DFT results

Within r2SCAN+rVV10, NaNbTe2 (space group P63/mmc) is found to have a unit cell volume (Z = 2) of 200.8 Å³ and a volume per atom of 25.10 Å³.
Within PBEsol, CaAuBi (space group #216) is found to have a unit cell volume (Z = 4) of 320.8 Å³.
Within HISS+SOC, LaNiAl4Ge2 (space group R-3m) is found to have a unit cell volume (hexagonal axes) of 463.6 Å³ and a number of formula units Z of 3.
Within PBE, PdNi3Ge4 (space group Pm) is found to have a unit cell volume of 115.9 Å³, a number of formula units Z of 1 and a volume per atom of 14.48 Å³.
Within PW91, MgCNi3 (space group Pm-3m) is found to have a unit cell volume (Z = 1) of 55.79 Å³.
Within MACE-MPA-0 (machine-learned potential), Ga₃AsSb₂ (space group #156) is found to have a unit cell volume of 166.9 Å³ and a number of atoms in the cell of 6.
Within PBEsol, alpha-CsPbI₃ (space group #221) is found to have a unit cell volume (5 atoms) of 244.8 Å³.
Within HSE06, NiZrO₃ (space group #148) is found to have a unit cell volume (hexagonal axes, 30 atoms) of 341.5 Å³.
Within PBE+U, Mg2Cr3O8 (space group P63mc) is found to have a unit cell volume (Z = 2) of 281.3 Å³.
Within SevenNet-l3i5 (machine-learned potential), Ga₄As₃Sb (space group #8) is found to have a unit cell volume of 403.8 Å³ and a number of formula units Z of 2.
Ge₂SiC (space group #156) was studied in rev-vdW-DF2, where its unit cell volume (Z = 1) equals 66.35 Å³.
Within r2SCAN, Zr₄IrAg (space group #123) is found to have a unit cell volume (6 atoms) of 122.5 Å³.
Within PET-OMat-S+D3(BJ) (machine-learned potential), Ir₂Pb₂O₇ (space group #227) is found to have a unit cell volume (Z = 8) of 1109 Å³.
Within HSE06, MgTeO₄ (space group #14) is found to have a unit cell volume of 133.2 Å³ and a number of formula units Z of 2.
Within MACE-MPA-0+D3(BJ) (machine-learned potential), Bi₃AsS₂Se₄ (space group #8) is found to have a unit cell volume (20 atoms) of 520.4 Å³.
Within r2SCAN, ThCo₂B₂C (space group #139) is found to have a unit cell volume (Z = 2) of 134.6 Å³ and a volume per atom of 11.22 Å³.
Within r2SCAN+rVV10, YPtSb (space group F-43m) is found to have a unit cell volume (12 atoms) of 282.2 Å³.
Within PBEsol, SrFeRhAs₂ (space group #5) (remark: doubtful: it relaxed to a cell whose proportions differ from the given one's by over 8%) is found to have a unit cell volume (30 atoms) of 552.7 Å³.
CO2 (space group C2/c) was studied in PBEsol, where its unit cell volume (24 atoms) equals 184.2 Å³.
CuHgAlTe3 (space group Cm) was studied in MACE-MPA-0 (machine-learned potential), where its unit cell volume equals 373.2 Å³ and its number of atoms in the cell equals 12.
Within PET-OMat-S (machine-learned potential), ordered Mg₀.₂₅Cd₀.₅Zn₀.₂₅Te (space group #82) is found to have a unit cell volume of 545.1 Å³ and a number of atoms in the cell of 16.
MgPbMo₂O₈ (space group #82) was studied in MACE-MPA-0 (machine-learned potential), where its unit cell volume equals 327.6 Å³ and its number of formula units Z equals 2.
SeO₃ (space group #167) was studied in SevenNet-l3i5 (machine-learned potential), where its unit cell volume (hexagonal axes, 24 atoms) equals 235.2 Å³.
TiSiO₄ (space group #109) was studied in SevenNet-l3i5 (machine-learned potential), where its unit cell volume (24 atoms) equals 224.2 Å³ and its volume per atom equals 9.341 Å³.